Computed values

Sr3ZnSb2O9 [P-3m1] by HSE06 hybrid DFT -> calculated least direct gap 2.67 eV
TeSO4 [Cc], Y_{Te} by r2SCAN, against HSE06's band edges -> defect's acceptor level, above the valence-band top 1.06 eV, defect's deepest level, from the nearer band edge 1.06 eV
InB3N4 [Cm] by evGW@r2SCAN -> calculated band gap 1.91 eV
CaPd6Pt6 [Immm] by r2SCAN meta-GGA -> width of hyperbolic range 0.00 eV, mean interband ε2 from 800 to 2500 nm 61
hexagonal RhTe(10-11) on top of monoclinic CoGe(001) by r2SCAN+rVV10 -> shortest distance across 2.39 Å, contact potential 0.78 eV
C20H18N8NiS4 [P-1] by r2SCAN+rVV10 -> mean Bader charge (Ni) 0.54 e, mean Bader charge (C) 0.27 e, mean Bader charge (N) -1.08 e, mean Bader charge (H) 0.18 e, mean Bader charge (S) -0.14 e
RbNbBr3Cl3 [R3m] by HSE06 hybrid DFT -> calculated least direct gap 2.44 eV, calculated band gap with spin-orbit coupling 2.29 eV, calculated least direct gap with spin-orbit coupling 2.29 eV
NdCu3Ru4O12 [Im-3] by r2SCAN meta-GGA (remark: 4f moments left out) -> log moment slope with log volume 1.05, hydrostatic bulk modulus 237 GPa
cubic NaCl(110) on top of orthorhombic Rb2ZnCl4(001) by r2SCAN+rVV10 -> work of separation 0.380 J/m², shortest distance across 2.67 Å, interface dipole 0.738 eV
Bi2Sb (110) [I4/mmm] by r2SCAN+rVV10 -> surface energy 0.38 J/m2
Sr12MgAg6 [Im-3] by r2SCAN meta-GGA -> nearest neighbours (Ag–Ag) 2.79 Å, nearest neighbours (Sr–Ag) 3.18 Å, nearest neighbours (Sr–Mg) 4.01 Å
HfMnSi [Pnma] by r2SCAN meta-GGA -> largest atomic moment 3.05 μB, magnetisation 0.00 T, size of the spin polarisation at Fermi level 0.00 %, lead of parallel spins over the best other order -64 meV per magnetic atom
Ni7PdAl4 [Pm] by MACE-MPA-0 (machine-learned potential) -> shear modulus (Hill average) 60.86 GPa, Young's modulus (Hill average) 162.6 GPa, Poisson's ratio (Hill average) 0.336, longitudinal speed of sound in a polycrystal 5.833 km/s, transverse speed of sound in a polycrystal 2.899 km/s, elastic Debye temperature 423.7 K
ordered BaZr0.125Ti0.875O3 [I4mm], neutral V_{Zr}, Zr-rich by r2SCAN meta-GGA -> change of net moment 0.0 μB
Y2Pt6Al (110) [C2/m], Pt termination above Y by r2SCAN meta-GGA -> outer atoms move out from slab middle (Pt) -0.08 Å
FeRhF [P2/m] by r2SCAN meta-GGA -> net moment 0.00 μB/atom
Tb5DyN6 [C2/m] by r2SCAN meta-GGA -> electrons per atom (filled shells, Tb 5d) 1.5, band centre from the valence band top (filled shells, Tb 5d) -2.01 eV, electrons per atom (filled shells, Dy 5d) 1.4, band centre from the valence band top (filled shells, Dy 5d) -2.00 eV, electrons per atom (filled shells, N 2p) 4.1, band centre from the valence band top (filled shells, N 2p) -1.81 eV
W2Co [I4/mcm] by r2SCAN meta-GGA -> resistivity times mean free path along worst axis 16.1 ×10⁻¹⁶ Ω m²
Ti2P (10-10) [P-62m] by r2SCAN meta-GGA -> adsorption energy of whole H2O in r2SCAN -0.97 eV
MnAlIrO6 [P-31c], absolute temperature 300 K by r2SCAN+U -> frequency below which heat is carried in 100 nm grains (50%) 105 cm-1, frequency below which heat is carried in 100 nm grains (90%) 304 cm-1
MgAgSb [I-4c2], Mg on Ag's site, site 4a at 0 0 0.25 by r2SCAN with HSE06 band edges (remark: further charges may be stable) -> transition level above valence band (+1/0) 0.29 eV, transition level below conduction band (+1/0) 0.00 eV
Ag3In(AsO4)2 [C2/m], n-type conduction by HSE06 + SOC -> Seebeck coefficient at 900 K (doping 1e+18 per cm³) -489 μV/K, Seebeck coefficient at 900 K (doping 1e+19 per cm³) -294 μV/K, Seebeck coefficient at 900 K (doping 1e+20 per cm³) -121 μV/K
Li3Mn2PaSe6 [C2/m] by r2SCAN meta-GGA -> field gradient Vzz (Mn) 0.31 ×10²¹ V/m², field gradient's asymmetry (Mn) 0.23, quadrupole coupling size (Mn) 2.50 MHz, highest NQR line (Mn) 0.741 MHz
Ag2PbGaF8 [P2/m] by r2SCAN shifted to the HSE06 gap -> calculated onset above band gap 0.04 eV, onset of direct absorption at 10 per μm 1.03 eV, direct absorption at 589 nm 0.91 per μm, efficiency of an ideal solar cell 0.5 μm thick by direct absorption 24.3 %
K2Cl3F6 [P-1] by r2SCAN meta-GGA -> calculated least direct gap 0.39 eV
Rb2Ni(H2P2O7)2·2H2O [P-1] by r2SCAN+U -> isochoric specific heat at 298 K 0.690 J/(g K)
BaDy2CoO5 [Immm] by r2SCAN+U and HSE06 (remark: has imaginary modes) -> electronic permittivity 4.14, refractive index 2.03, birefringence 0.021, reflectance below the gap 0.116, electronic polarisability 15.1 Å³ per formula unit, highest polar longitudinal frequency 829 cm-1
Ga2SbTe4Cl7 [P21/c] by r2SCAN+rVV10 -> electron mass (along a) 0.57 m_e, electron mass (along b) 5.3 m_e, electron mass (normal to the ab plane) 6.5 m_e
KBiHgF6 [P-31c] by r2SCAN meta-GGA -> hole mass (in the ab plane) 6.4 m_e, hole mass (along c) 44 m_e
Ba6RhPd2Au [R3] by r2SCAN meta-GGA -> plasma frequency 2.03 eV, rms Fermi velocity 3.42 ×10⁵ m/s, resistivity times mean free path 44.7 ×10⁻¹⁶ Ω m², lowest plasma frequency 1.81 eV, highest plasma frequency 2.41 eV, resistivity times mean free path along best axis 33.0 ×10⁻¹⁶ Ω m²
CaVOSe2 [C2/m] by r2SCAN meta-GGA -> plasma frequency 1.39 eV, rms Fermi velocity 3.24 ×10⁵ m/s, lowest plasma frequency 0.50 eV, highest plasma frequency 1.94 eV
Rb2LiVBr6 [C2/m] by r2SCAN+U+rVV10 -> quadrupole coupling size (Li) 0.024 MHz, highest NQR line (Li) 0.012 MHz, field gradient Vzz (V) 7.10 ×10²¹ V/m², field gradient's asymmetry (V) 0.42, quadrupole coupling size (V) 8.93 MHz, highest NQR line (V) 1.88 MHz